Calculated properties

DFT (r2SCAN) run on tetragonal LaCrFeP2 (I-4m2) finished: cell volume = 169.3 Å³, number of formula units Z = 2, volume per atom = 16.93 Å³
DFT (r2SCAN) run on orthorhombic Cu2SCl (Pmn21) finished: cell volume = 149.8 Å³, number of atoms in the cell = 8
DFT (r2SCAN) run on orthorhombic CaTaSi4C2N5 (Cmc21) finished: cell volume (52 atoms) = 578.8 Å³
PET-MAD-S 1.6 (machine-learned potential) run on trigonal In2GaN2As (P3m1) finished: cell volume = 105.2 Å³, number of formula units Z = 1
RPBE run on ottemannite Sn2S3 (remark: it relaxed far from the starting structure) finished: cell volume (20 atoms) = 732.4 Å³, volume per atom = 36.62 Å³
r²SCAN+rVV10 run on triclinic C10H9AgF3N3O3S (P-1) finished: cell volume = 650.4 Å³, number of formula units Z = 2
PET-MAD-S 1.6 (machine-learned potential) run on orthorhombic WMo3 (Cmmm) finished: cell volume = 126.9 Å³, number of formula units Z = 2
DFT (LDA) run on tetragonal Hf2SnSb3 (P-4m2) finished: cell volume (6 atoms) = 136.8 Å³
DFT (r2SCAN) run on tetragonal CaICl (P4/nmm) finished: cell volume = 282.1 Å³, number of atoms in the cell = 6, volume per atom = 47.02 Å³
MACE-MPA-0 (machine-learned potential) run on perovskite MgGeO3 finished: cell volume (Z = 4) = 190.4 Å³
DFT (r2SCAN) run on monoclinic In8P3As5 (Pm) finished: cell volume = 438.8 Å³, number of formula units Z = 1
DFT-PBEsol run on Hf2WAlGa2 (C2/m) finished: cell volume (12 atoms) = 202.5 Å³
DFT-PBEsol run on orthorhombic InGaSSe (Pmn21) finished: cell volume = 180.5 Å³, number of atoms in the cell = 8
r²SCAN+rVV10 run on monoclinic Ba4PI2Br (P2/m) finished: cell volume (8 atoms) = 309.2 Å³
PET-OMAD-S+D3(BJ) (machine-learned potential) run on ZrPt2SSe5 (Cm) (remark: doubtful: it relaxed to a cell whose proportions differ from the given one's by over 8%) finished: cell volume (Z = 2) = 353.8 Å³
DFT-PBEsol run on tetragonal Ru2CuAl3 (P4/mmm) finished: cell volume = 78.72 Å³, number of atoms in the cell = 6
SevenNet-l3i5 (machine-learned potential) run on rhombohedral BiAlO3 (R3c) finished: cell volume (hexagonal axes) = 340.4 Å³, number of atoms in the cell = 30
DFT (r2SCAN) run on tetragonal Mg2ZrO4 (I-42d) finished: cell volume = 379.2 Å³, number of atoms in the cell = 28
r²SCAN+rVV10 run on orthorhombic Rb2P2S6 (Immm) finished: cell volume = 533.2 Å³, number of formula units Z = 2
HSE06+D3(BJ) run on orthorhombic C6H9FO4 (P212121) finished: cell volume = 718.6 Å³, number of formula units Z = 4
MACE-MPA-0 (machine-learned potential) run on monoclinic Sn5Te6 (C2/m) finished: cell volume = 732.7 Å³, number of formula units Z = 2, volume per atom = 33.30 Å³
MS-B86bl run on In2Ga2S5Se (C2) finished: cell volume = 422.6 Å³, number of atoms in the cell = 20, volume per atom = 21.13 Å³
OFR2 run on cubic Fr2LuAgBr6 (Fm-3m) finished: cell volume (Z = 4) = 1347 Å³
hybrid DFT (HSE06) run on monoclinic Lu6N3S2O (C2/m) finished: cell volume (Z = 2) = 366.9 Å³, volume per atom = 15.29 Å³
DFT (LDA) run on trigonal ordered MoS1.5Se0.5 (P3m1) finished: cell volume (6 atoms) = 104.7 Å³, volume per atom = 17.46 Å³
DFT-PBEsol run on rhombohedral HfTa2TiSi4 (R3m) finished: cell volume (hexagonal axes, 24 atoms) = 406.4 Å³
DFT (r2SCAN) run on orthorhombic Ti3Sn2O10 (Cmm2) finished: cell volume = 665.4 Å³, number of formula units Z = 4
r²SCAN+rVV10 run on tetragonal Cu18Zn2O15 (I41/a) finished: cell volume = 1658 Å³, number of formula units Z = 4, volume per atom = 11.84 Å³
DFT (r2SCAN) run on trigonal Al2BN2P (P3m1) finished: cell volume = 134.9 Å³, number of atoms in the cell = 12
MACE-MPA-0 (machine-learned potential) run on tetragonal BaCu2O2 (I4/mmm) finished: cell volume (10 atoms) = 143.7 Å³
DFT (r2SCAN) run on triclinic LiGaMo2O8 (P-1) finished: cell volume (24 atoms) = 312.4 Å³
DFT (r2SCAN) run on monoclinic ScGa3N4 (Cm) finished: cell volume = 193.9 Å³, number of formula units Z = 2, volume per atom = 12.12 Å³